{"formula": "Mg₃Na₂Te₄", "sg": "Pm", "xc": "r2SCAN", "total spin moment per formula unit [μB]": 0.00}
{"formula": "Cu₆FeSe₈Ti", "sg": "P4̄2m", "xc": "r2SCAN", "total spin moment per formula unit [μB]": 2.18}
{"formula": "Li₁₃Pd₃", "sg": "C2/m", "xc": "r2SCAN", "total spin moment per formula unit [μB]": 0.00}
{"formula": "B2 BrRb", "xc": "PBEsol", "total spin moment per formula unit [μB]": 0.00}
{"formula": "CsRbTlCl3", "sg": "I4/mmm", "xc": "r2SCAN", "total spin moment per formula unit [μB]": 0.00}
{"formula": "CoFe₂Ni₂", "sg": "Imm2", "xc": "PBE", "remark": "another spin order may be lower", "total spin moment per formula unit [μB]": 8.17}
{"formula": "Bi₈S₃", "sg": "R3̄m", "xc": "r2SCAN+D4", "total spin moment per formula unit [μB]": 0.00}
{"formula": "BaRu2O5", "sg": "P-3m1", "xc": "r2SCAN", "remark": "the magnetic order is undecided", "total spin moment per formula unit [μB]": 0.00}
{"formula": "perovskite-type CdGeO₃", "xc": "r2SCAN", "total spin moment per formula unit [μB]": 0.00}
{"formula": "RbCrSe2", "sg": "P-3m1", "xc": "HSEsol", "remark": "another spin order may be lower", "total spin moment per formula unit [μB]": 3.0}
{"formula": "MoWCo3Pt4", "sg": "Cm", "xc": "LDA", "remark": "another spin order may be lower", "total spin moment per formula unit [μB]": 2.38}
{"formula": "Al₃CaEuO₇", "sg": "P2₁", "xc": "r2SCAN", "total spin moment per formula unit [μB]": 6.0}
{"formula": "PuPt2", "sg": "Fd-3m", "xc": "LDA", "total spin moment per formula unit [μB]": 5.10}
{"formula": "La₂MoO₆", "sg": "I4₁/acd", "xc": "HSE06", "total spin moment per formula unit [μB]": 0.00}
{"formula": "Hg₂Rb", "sg": "Fd3̄m", "xc": "r2SCAN", "total spin moment per formula unit [μB]": 0.00}
{"formula": "Ge₄Ir", "sg": "P3₁21", "xc": "r2SCAN", "total spin moment per formula unit [μB]": 0.00}
{"formula": "BiO₃V", "sg": "P2₁/c", "xc": "r2SCAN+U", "total spin moment per formula unit [μB]": 0.00}
{"formula": "CuF₆K₂Tl", "sg": "Fm3̄m", "xc": "r2SCAN", "total spin moment per formula unit [μB]": 0.00}
{"formula": "O₄VW", "sg": "Cmmm", "xc": "r2SCAN", "total spin moment per formula unit [μB]": 2.17}
{"formula": "Y2Cu5Be2Al3", "sg": "P2/m", "xc": "r2SCAN", "total spin moment per formula unit [μB]": 0.00}
{"formula": "MnPPt₅", "sg": "P4/mmm", "xc": "HSE06", "total spin moment per formula unit [μB]": 4.88}
{"formula": "CoRhSi₂", "sg": "P2₁", "xc": "r2SCAN", "total spin moment per formula unit [μB]": 0.00}
{"formula": "orthorhombic CoLa₂O₄", "xc": "r2SCAN", "total spin moment per formula unit [μB]": 0.00}
{"formula": "YNi2", "sg": "I4/mmm", "xc": "PBE", "total spin moment per formula unit [μB]": 0.00}